Task: estimate the r²SCAN+rVV10 result for Na2AgTaSe4 (sodium silver tantalum selenide) (P-42m, tetragonal).
Answer: volume of the unit cell (8 atoms) 307.2 Å³ and volume per atom 38.40 Å³

Q: What does PBEsol give for W3Mn3Pt2 (P-6m2)?
A: The volume of the unit cell (Z = 1) is 109.8 Å³.

Task: estimate the r²SCAN+SOC result for ScAu4 (I4/m).
Answer: volume of the unit cell (Z = 2) 175.6 Å³

Task: estimate the MACE-MPA-0 (machine-learned potential) result for CaCu2GaGe (calcium copper gallium germanide) (Imm2, orthorhombic).
Answer: volume of the unit cell (Z = 2) 179.0 Å³ and volume per atom 17.90 Å³

Task: estimate the r²SCANh result for Mg40CdZn7N32 (Imm2).
Answer: volume of the unit cell 1947 Å³, number of formula units Z 2 and volume per atom 12.17 Å³

Q: What does LDA give for ordered Mg0.25Cd0.75O (P-43m, cubic)?
A: The volume of the unit cell is 114.8 Å³ and the number of atoms in the cell is 8.

Q: What does r²SCAN+rVV10 give for Zn3BeTe4 (zinc beryllium telluride) (P3m1, trigonal)?
A: The volume of the unit cell (8 atoms) is 213.6 Å³ and the volume per atom is 26.70 Å³.

Q: What does PBEsol give for SbAl2PAs2 (Cm)?
A: The volume of the unit cell (12 atoms) is 298.9 Å³.

Task: estimate the r2SCAN result for Mn2Ni4Zn2C (manganese nickel zinc carbide) (I4/mmm, tetragonal).
Answer: volume of the unit cell 203.8 Å³, number of atoms in the cell 18 and volume per atom 11.32 Å³

Task: estimate the r²SCAN+rVV10 result for Cu3Se2S (Cmcm, orthorhombic).
Answer: volume of the unit cell (Z = 4) 437.3 Å³

Task: estimate the optB86b-vdW result for Cu2HgSnSeS3 (Cm).
Answer: volume of the unit cell (16 atoms) 357.0 Å³

Task: estimate the r2SCAN result for Be7Si2O11 (Pna2_1, orthorhombic).
Answer: volume of the unit cell 1296 Å³ and number of formula units Z 8

Q: What does HSE06 give for intermetallic MgZrPd (P-62m, hexagonal)?
A: The volume of the unit cell (9 atoms) is 170.4 Å³.

Task: estimate the r2SCAN result for GdCuOSe (P4/nmm).
Answer: volume of the unit cell 133.6 Å³ and number of formula units Z 2

Q: What does r2SCAN give for MnFe3Si2 (P-3m1)?
A: The volume of the unit cell is 63.72 Å³ and the number of formula units Z is 1.

Q: What does PBEsol give for ZrWO4 (zirconium tungsten oxide) (F222, orthorhombic)?
A: The volume of the unit cell is 300.0 Å³ and the number of atoms in the cell is 24.

Q: What does r2SCAN give for MoZn3 (I4/mmm)?
A: The volume of the unit cell is 114.6 Å³ and the number of atoms in the cell is 8.

Q: What does PET-OMat-S (machine-learned potential) give for Ag2ZnGe (F-43m)?
A: The volume of the unit cell is 281.7 Å³ and the number of atoms in the cell is 16.

Task: estimate the LDA result for CaHAs (Pnma).
Answer: volume of the unit cell 213.3 Å³, number of atoms in the cell 12 and volume per atom 17.77 Å³

Task: estimate the r²SCAN+U result for La7Cu16AuO32 (lanthanum copper gold oxide) (P1, triclinic).
Answer: volume of the unit cell 668.1 Å³ and number of atoms in the cell 56

Q: What does r²SCAN+U+rVV10 give for Cu2RhBr6 (copper rhodium bromide) (C2/m, monoclinic)?
A: The volume of the unit cell is 429.3 Å³, the number of formula units Z is 2 and the volume per atom is 23.85 Å³.

Q: What does r2SCAN give for LaMnSbO (P4/nmm, tetragonal)?
A: The volume of the unit cell is 173.3 Å³ and the number of formula units Z is 2.

Task: estimate the HSE06 result for NbMoGe2Si2 (Amm2, orthorhombic).
Answer: volume of the unit cell 175.7 Å³ and number of formula units Z 2

Task: estimate the r2SCAN result for ScPt8P2 (scandium platinum phosphide) (C2/m, monoclinic).
Answer: volume of the unit cell 353.1 Å³ and number of atoms in the cell 22

Q: What does MACE-MPA-0 (machine-learned potential) give for LiICl2 (P6_3/mmc, hexagonal)?
A: The volume of the unit cell is 220.5 Å³, the number of atoms in the cell is 8 and the volume per atom is 27.57 Å³.

Task: estimate the r2SCAN result for SrGa2O4 (P21).
Answer: volume of the unit cell 404.9 Å³ and number of formula units Z 4

Q: What does PET-OMAD-S (machine-learned potential) give for Zr2HfGeO8 (I-4)?
A: The volume of the unit cell (24 atoms) is 258.9 Å³.

Task: estimate the r2SCAN result for KB5C (P4/nmm, tetragonal).
Answer: volume of the unit cell 139.9 Å³ and number of formula units Z 2

Task: estimate the r²SCAN+rVV10 result for CuBe2GaSe4 (copper beryllium gallium selenide) (I-4, tetragonal).
Answer: volume of the unit cell 305.8 Å³ and number of atoms in the cell 16

Task: estimate the PET-OMat-S (machine-learned potential) result for SnHfGe2 (tin hafnium germanide) (P3m1, trigonal).
Answer: volume of the unit cell 352.9 Å³ and number of atoms in the cell 12

Task: estimate the PBEsol result for ordered MgGe0.5Si0.5O3 (R3, rhombohedral).
Answer: volume of the unit cell (hexagonal axes, 30 atoms) 278.9 Å³ and volume per atom 9.298 Å³

Task: estimate the r²SCAN+rVV10 result for BiIn2Te3 (bismuth indium telluride) (P-3m1, trigonal).
Answer: volume of the unit cell (6 atoms) 190.1 Å³